[r2SCAN meta-GGA] Nb4CN (C2/m): states at the Fermi level = 0.44 per eV per atom